## orthorhombic La4Au3Ge (Pmm2, No. 25)
PBEsol results
volume of the conventional unit cell: 212.8 Å³
number of formula units Z: 1

## monoclinic ZrMo2O8 (C2/c, No. 15)
vdW-DF3-opt2 results
volume of the conventional unit cell (44 atoms): 554.0 Å³

## tetragonal Sr2Ca2PBiO (I4mm, No. 107)
r2SCAN results
volume of the conventional unit cell: 369.1 Å³
number of formula units Z: 2

## ScIn2GaO6 (R3)
MACE-MPA-0 (machine-learned potential) results
volume of the conventional unit cell (hexagonal axes, Z = 3): 362.5 Å³
volume per atom: 12.08 Å³

## tetragonal NdNi2Si2 (I4/mmm, No. 139)
r2SCAN results
volume of the conventional unit cell (10 atoms): 156.1 Å³

## orthorhombic ThTi6N2 (P2_12_12, No. 18)
r2SCAN results
volume of the conventional unit cell (72 atoms): 1127 Å³
volume per atom: 15.65 Å³

## Ca3Ag3As2P (P-62m)
PET-MAD-S 1.6 (machine-learned potential) results
volume of the conventional unit cell: 187.9 Å³
number of atoms in the cell: 9

## orthorhombic Mn2SiB (Pmn2_1, No. 31)
MACE-MPA-0 (machine-learned potential) results
volume of the conventional unit cell (Z = 2): 80.96 Å³

## tetragonal BaAg2AlSe4 (I-42m, No. 121)
PET-MAD-S 1.6 (machine-learned potential) results
volume of the conventional unit cell: 417.7 Å³
number of atoms in the cell: 16
volume per atom: 26.11 Å³

## PdNiSi (P42/mmc)
GAM results
volume of the conventional unit cell: 84.34 Å³
number of atoms in the cell: 6

## tetragonal Mg5S3Se2 (I-4m2, No. 119)
LDA results
volume of the conventional unit cell: 474.5 Å³
number of formula units Z: 2
volume per atom: 23.72 Å³

## cubic MgTe (Fm-3m, No. 225)
r2SCAN results
remark: doubtful: two programs disagree under PBEsol
volume of the conventional unit cell: 210.0 Å³
number of formula units Z: 4
volume per atom: 26.25 Å³